## V5Ge [Cmmm]
r²SCAN results
largest Ge–ligand distance in the first coordination shell: 3.141 Å